First-principles data

SrCo$_{0.5}$Mo$_{0.5}$O$_{3}$ [Pm-3m], random mixed crystal by r²SCAN+U → mean nearest neighbour distances (Mo–O) 1.95 Å, mean nearest neighbour distances (Co–O) 2.05 Å
Ir$_{0.367}$Si$_{0.633}$C [F-43m], random mixed crystal by DFT (r2SCAN) → mean nearest neighbour distances (Si–C) 1.89 Å, mean nearest neighbour distances (Ir–C) 2.01 Å
Gd$_{1.5}$La$_{0.5}$O$_{3}$ [Ia-3], random mixed crystal by DFT (r2SCAN) → mean nearest neighbour distances (La–O) 2.42 Å, mean nearest neighbour distances (Gd–O) 2.33 Å
Gd$_{0.5}$In$_{1.5}$O$_{3}$ [Ia-3], random mixed crystal by DFT (r2SCAN) → mean nearest neighbour distances (In–O) 2.20 Å, mean nearest neighbour distances (Gd–O) 2.30 Å
Ce$_{0.25}$Ca$_{0.75}$Rh$_{2}$ [Fd-3m], random mixed crystal by DFT (r2SCAN) → mean nearest neighbour distances (Ca–Ca) 3.22 Å, mean nearest neighbour distances (Ca–Ce) 3.29 Å, mean nearest neighbour distances (Ca–Rh) 3.12 Å, mean nearest neighbour distances (Ce–Ce) 3.35 Å, mean nearest neighbour distances (Ce–Rh) 3.09 Å